DFT results

When NdTbBr5 (P21/m, no. 11) is calculated with r²SCAN+rVV10, the Tb–Br nearest-neighbor distance is 2.86 Å and the Nd–Br nearest-neighbor distance is 2.98 Å. When Pd2ZnAl2 (P-3m1, no. 164) is calculated with DFT-r2SCAN, the Pd–Al nearest-neighbor distance is 2.51 Å and the Pd–Zn nearest-neighbor distance is 2.58 Å.